Simulation summary

Within SCAN, In2CoNiSn2 (space group R3m) is found to have a DOS within ~0.2 eV of EF of 0.549 states/eV per atom.